Calculated properties

Q: What does HSE give for Gd3RbTl2S6 (space group #12)?
A: The frequency of the lowest Γ-point optical mode (negative values denote imaginary frequencies) is 15.38 cm-1.

Task: estimate the GFN1-xTB (tight binding) result for hcp Ag ((11-20) plane strained biaxially by -2%).
Answer: frequency of the lowest Γ-point optical mode (negative values denote imaginary frequencies) 68.00 cm-1

Q: What does r2SCAN+D3(BJ) give for La2In2O2Se3S (space group #26)?
A: The frequency of the lowest Γ-point optical mode (negative values denote imaginary frequencies) is -37.06 cm-1, the mean clamped-ion dielectric constant is 7.301 and the long-wavelength refractive index n∞ averaged over polarisation directions is 2.702.

Task: estimate the PET-OMat-S (machine-learned potential) result for PtCuIn4 (space group #97).
Answer: frequency of the lowest Γ-point optical mode (negative values denote imaginary frequencies) 54.94 cm-1

Q: What does rVV10 give for Sn2PtS3Se3 (space group #8) (pressurized to 2 GPa)?
A: The frequency of the lowest Γ-point optical mode (negative values denote imaginary frequencies) is 56.19 cm-1.

Q: What does r²SCAN give for Zr2TiAu (space group P4/mmm) (+1.6% biaxial strain in the (100) plane)?
A: The frequency of the lowest Γ-point optical mode (negative values denote imaginary frequencies) is 83.72 cm-1.

Task: estimate the HSE06+D3(BJ) result for TaVCSe2 (space group #156).
Answer: frequency of the lowest Γ-point optical mode (negative values denote imaginary frequencies) 117.4 cm-1

Q: What does HISS give for MoO3 (space group Cc)?
A: The frequency of the lowest Γ-point optical mode (negative values denote imaginary frequencies) is 25.09 cm-1.

Task: estimate the GGA-PBEsol result for La2PtCu (space group Amm2) (-2.4% biaxial strain in the (100) plane).
Answer: frequency of the lowest Γ-point optical mode (negative values denote imaginary frequencies) 70.37 cm-1

Q: What does GAM give for Ca2LaTaSe6 (space group #148)?
A: The frequency of the lowest Γ-point optical mode (negative values denote imaginary frequencies) is -60.45 cm-1.

Task: estimate the GGA-PBEsol result for Na3Cl2Br (space group #164).
Answer: frequency of the lowest Γ-point optical mode (negative values denote imaginary frequencies) 72.59 cm-1

Task: estimate the r²SCAN result for InAl3Sb2As2 (space group #8) ((010) plane strained biaxially by -0.8%).
Answer: frequency of the lowest Γ-point optical mode (negative values denote imaginary frequencies) 41.83 cm-1

Task: estimate the GGA-PBEsol result for L12 VPt3 (uniaxial strain ε = -3% along [001]).
Answer: frequency of the lowest Γ-point optical mode (negative values denote imaginary frequencies) 105.7 cm-1

Task: estimate the GGA-PBEsol result for Sb2GaP3 (space group #146).
Answer: frequency of the lowest Γ-point optical mode (negative values denote imaginary frequencies) -66.01 cm-1

Task: estimate the HSE06+D3 result for TeAsCl (space group #186).
Answer: frequency of the lowest Γ-point optical mode (negative values denote imaginary frequencies) 19.93 cm-1

Task: estimate the GGA-PBEsol result for InGa6As7 (space group #160).
Answer: frequency of the lowest Γ-point optical mode (negative values denote imaginary frequencies) 31.09 cm-1, κl,avg (300 K) 17.85 W/mK, 300 K lattice thermal conductivity (LTC) transverse to the c axis 19.76 W/mK, c-axis phonon thermal conductivity κph at T = 300 K 14.04 W/mK and average κL at 300 K (isotopically pure) 18.07 W/mK

Q: What does r²SCAN give for LaPdCuZn (space group #160) ((11-20) plane strained biaxially by -3.6%)?
A: The frequency of the lowest Γ-point optical mode (negative values denote imaginary frequencies) is 79.51 cm-1.

Q: What does r²SCAN give for TaTiSn2C4 (space group #156)?
A: The frequency of the lowest Γ-point optical mode (negative values denote imaginary frequencies) is 54.88 cm-1.

Q: What does PET-MAD-S 1.6 (machine-learned potential) give for Sc2InAlN4 (space group #99)?
A: The frequency of the lowest Γ-point optical mode (negative values denote imaginary frequencies) is -181.2 cm-1.

Q: What does GGA-PBEsol give for TiPdAu (space group #107) ((110) plane strained biaxially by -1.5%)?
A: The frequency of the lowest Γ-point optical mode (negative values denote imaginary frequencies) is 132.0 cm-1.

Task: estimate the r2SCAN+D3(BJ) result for BaMgO2 (space group #152).
Answer: frequency of the lowest Γ-point optical mode (negative values denote imaginary frequencies) 86.76 cm-1, mean clamped-ion dielectric constant 3.409, long-wavelength refractive index n∞ averaged over polarisation directions 1.846 and extraordinary minus ordinary refractive index 0.021

Task: estimate the PET-OMat-S (machine-learned potential) result for HfPtNiZn (space group #216) ((111) plane strained biaxially by +1%).
Answer: frequency of the lowest Γ-point optical mode (negative values denote imaginary frequencies) 87.60 cm-1

Task: estimate the GGA-PBEsol result for K2NaOBr (space group P4/mmm).
Answer: frequency of the lowest Γ-point optical mode (negative values denote imaginary frequencies) 36.51 cm-1

Q: What does rVV10 give for SeOF2 (space group P1) (at 2 GPa)?
A: The frequency of the lowest Γ-point optical mode (negative values denote imaginary frequencies) is 128.2 cm-1.

Q: What does r²SCAN give for K2InBr5 (space group #5)?
A: The frequency of the lowest Γ-point optical mode (negative values denote imaginary frequencies) is 29.17 cm-1.

Task: estimate the B3LYP result for Li2SiSe3 (space group #44) (using the Li2GeSe3 cell parameters).
Answer: frequency of the lowest Γ-point optical mode (negative values denote imaginary frequencies) 69.22 cm-1

Task: estimate the CHGNet 0.3.0 (machine-learned potential) result for Ti4Cr (space group #87) ((001) plane strained biaxially by +3%).
Answer: frequency of the lowest Γ-point optical mode (negative values denote imaginary frequencies) 73.14 cm-1

Task: estimate the r2SCAN+D3(BJ) result for CaO4Br2 (space group #68).
Answer: frequency of the lowest Γ-point optical mode (negative values denote imaginary frequencies) 73.10 cm-1

Task: estimate the HSE result for hcp Cd.
Answer: frequency of the lowest Γ-point optical mode (negative values denote imaginary frequencies) 41.78 cm-1

Task: estimate the r²SCAN result for Ag2AsGaO4 (space group P-3m1).
Answer: frequency of the lowest Γ-point optical mode (negative values denote imaginary frequencies) -178.8 cm-1

Q: What does GGA-PBEsol give for ScVO4 (space group #13) (pressurized to 3 GPa)?
A: The frequency of the lowest Γ-point optical mode (negative values denote imaginary frequencies) is 124.3 cm-1, the mean clamped-ion dielectric constant is 6.769 and the long-wavelength refractive index n∞ averaged over polarisation directions is 2.602.

Task: estimate the LDA result for ScIr3 (space group #221) (using the TiIr3 cell parameters).
Answer: frequency of the lowest Γ-point optical mode (negative values denote imaginary frequencies) 145.4 cm-1